Simulation summary

Q: What does DFT (r2SCAN) give for PbSnTe2 (space group #166)?
A: The unit cell volume (hexagonal axes) is 404.3 Å³ and the number of atoms in the cell is 12.

Task: estimate the optB88-vdW result for RuC (space group #71).
Answer: conventional cell volume 87.49 Å³ and number of formula units Z 4

Task: estimate the r2SCAN+U result for SrCuZn(PO4)2 (space group #2).
Answer: unit cell volume (Z = 2) 303.4 Å³

Q: What does DFT (PBEsol) give for CsReF6 (space group #148)?
A: The unit cell volume (hexagonal axes, Z = 3) is 451.2 Å³.

Q: What does DFT (r2SCAN) give for Zr6Sn2O (space group #128)?
A: The conventional cell volume is 361.3 Å³ and the number of formula units Z is 2.

Task: estimate the r2SCAN+rVV10 result for Li5GeS2 (space group #164).
Answer: unit cell volume 253.9 Å³, number of formula units Z 2 and volume per atom 15.87 Å³

Q: What does PET-MAD-S 1.6 (machine-learned potential) give for NbTa2Si6 (space group #12)?
A: The unit-cell volume (Z = 2) is 258.9 Å³.

Task: estimate the DFT (r2SCAN) result for ZrCu5Sb (space group #123).
Answer: unit-cell volume (7 atoms) 112.8 Å³ and volume per atom 16.12 Å³

Q: What does DFT (r2SCAN) give for Ba2NbMoO6 (space group Pm-3m)?
A: The unit cell volume is 546.0 Å³ and the number of formula units Z is 4.

Q: What does DFT (r2SCAN) give for ZnSe (space group #194)?
A: The unit cell volume (4 atoms) is 75.69 Å³ and the volume per atom is 18.92 Å³.

Task: estimate the r2SCAN+rVV10 result for K3Ho3US8 (space group #166).
Answer: cell volume V (hexagonal axes) 1213 Å³ and number of atoms in the cell 45

Q: What does DFT (r2SCAN) give for V6Si5 (space group #72)?
A: The unit cell volume (44 atoms) is 568.9 Å³.

Q: What does DFT (r2SCAN) give for MgCd2ZnTe4 (space group #25)?
A: The unit cell volume is 264.7 Å³ and the number of formula units Z is 1.

Task: estimate the DFT (r2SCAN) result for Pt9Cu2Ag (space group P4/mmm).
Answer: unit cell volume (Z = 1) 177.8 Å³

Task: estimate the r2SCANh result for Mg2HgSe3 (space group Cc).
Answer: unit cell volume (Z = 4) 651.1 Å³

Task: estimate the DFT (LDA) result for CuPt-ordered InGaP2.
Answer: unit cell volume (hexagonal axes) 267.5 Å³ and number of formula units Z 3